DFT results

formula; symmetry; theory; computed Eg [eV]
CsNaTiO3; Cmcm; r2SCAN+rVV10; 3.9
α-LiAlO2; -; r2SCAN+rVV10; 7.5